We ran r2SCAN meta-GGA on Fe₃Pd₄ (C2/m) and found that its volume is 13.9 Å³/atom.